Computed values

Calculations on 9R-BaRuO3 in R-3m with r2SCAN yield a Pugh ratio (K/G) of 2.23, a longitudinal sound velocity of 5.16 km s⁻¹, a sound velocity vT (shear mode) of 2.74 km s⁻¹, a mean sound velocity vm of 3.06 km s⁻¹, a ΘD of 379 K and a minimum lattice contribution to the thermal conductivity of 1.0 W/(m K).

Calculations on the Sc-Zr-Cu-Sn compound ScZrCu2Sn2 in P3m1 with r2SCAN yield an elastic constant C11 of 200 GPa, an elastic constant C12 of 75.0 GPa, an elastic constant C13 of 59.1 GPa, an elastic constant C33 of 140 GPa, an elastic constant C44 of 73.6 GPa and an elastic constant C14 of 0.1 GPa.

Calculations on Na on the Zr site (Na_Zr) (next to 12 Al, 3 Y and 1 Zr) in Y-Zr-Al compound YZr3Al8 in P3m1 (1 in every 9 substituted) with PBEsol yield a density of electronic states g(E) within roughly 0.4 eV on either side of the Fermi level of 0.385 states/eV per atom.

Calculations on C6H14N2O10 in P-1 with HSE06 yield a calculated minimum direct band gap of 4.38 eV and a calculated band-gap energy (incl. SOC) of 4.27 eV.

With vdW-DF, we obtain for the Mg-Y-Li compound MgY2Li in P4mm (remark: doubtful: it includes the strain energy of another functional's geometry) a heat of formation of 0.0 eV atom⁻¹.

Calculations on S vacancy in Ag2Al2Te3S in C2 with r²SCAN+rVV10 with HSE06 band edges yield a ZPL (h⁺ capture at q = -1) of 1.62 eV, a reorganisation energy λ for hole capture by a centre of charge -1 of 0.21 eV, an avg. phonon energy (h⁺ capture at q = -1) of 19 meV, a lower limit on the Huang–Rhys factor for hole capture by a center of charge -1 of 11.2, a classical NMP hole-capture barrier (initial charge state -1) of 2.36 eV and a peak photon energy emitted if hole capture by the -1 charge state is radiative of 1.41 eV.

With HSE06+D3, we obtain for ZrSn2S4Se2 in Cm an electron effective mass m* of 0.68 m₀.

With vdW-DF-cx, we obtain for the (0001) face of Co-Ni-Al compound CoNi2Al4 in R-3m (t_film = 19.4 Å) (remark: doubtful: it includes the strain energy of another functional's geometry) a surface energy γ of 2.0 J/m2.

Calculations on holes in SrBiO3 (strontium bismuth oxide) in C2/m with r²SCAN+SOC (remark: The undoped crystal's own electrons and holes change the coefficient by 10 μV/K or more up to 10¹⁸ per cm³ at 600 K and up to 10¹⁹ at 900 K, and the second set's often at heavier doping and lower temperature too. Those values, of which some even have their sign reversed, hang on the gap, and on giving electrons and holes the same relaxation time. r2SCAN usually makes a gap too narrow. HSE06 gives these bands a gap of 0.97 eV) yield a Seebeck coefficient at 300 K and a carrier concentration of 1e+18 cm⁻³ of 630 uV/K, a Seebeck coefficient at 300 K and a carrier concentration of 1e+19 cm⁻³ of 433 uV/K, a Seebeck coefficient at 300 K and a carrier concentration of 1e+20 cm⁻³ of 240 uV/K and a Seebeck coefficient at 300 K and a carrier concentration of 1e+21 cm⁻³ of 67 uV/K.

Calculations on Pd4Bi3 in I4/mmm with r2SCAN yield a shear modulus of elasticity of 20.8 GPa, a Young's modulus of elasticity of 58.7 GPa, a ν of 0.41, a volumetric mass density of 12.4 g/cm^3, a modulus of hydrostatic compression of 108 GPa and a universal elastic anisotropy index of 0.75.

Calculations on Cd substituting for Zn in ZnAl3 in C2/m (1 in 9) with r2SCAN yield a lattice parameter along the a axis of 4.892 Å, a lattice parameter b of 2.823 Å, a c of 9.291 Å, a ⟨dNN⟩ (dopant site, 12-fold coordination) of 2.859 Å and a change in average atomic volume of 1.392 %.

With r²SCAN+rVV10, we obtain for C14H11O4Rb in C2/c an electric field gradient (EFG) Vzz at rubidium nuclei of 3.15 ×10²¹ V/m², a ηQ(Rb) of 0.71, an unsigned quadrupole coupling constant (QCC) of Rb of 10.2 MHz and a highest-frequency Rb NQR line of 5.49 MHz.

With r²SCAN+U+rVV10, we obtain for KTiSn2Cl8 (potassium titanium tin chloride) in P2/m a dNN(Ti–Cl) of 2.40 Å, a dNN(Sn–Cl) of 2.71 Å and a dNN(K–Cl) of 2.97 Å.

With r2SCAN, we obtain for hexagonal BaVSe3 in P63/mmc a volume-specific absorption cross-section σ_abs/V of a small sphere in H₂O (400–700 nm) of 9.5 μm²/μm³ and a volume-specific absorption cross-section σ_abs/V of a small sphere in H₂O (700–1350 nm) of 12 μm²/μm³.

Calculations on YScGe2O7 in C2 with revTPSS (remark: doubtful: it includes the strain energy of another functional's geometry) yield a heat of formation of -2.6 eV atom⁻¹.

Calculations on KYbBr3 (potassium ytterbium bromide) in Cm with r²SCAN+rVV10 yield an electron effective mass m* of 0.40 m₀.